* monoclinic LiBeN(001) (P21/c, #14), 9.4 Å thick film: r2SCAN surface electron affinity χ 3.09 eV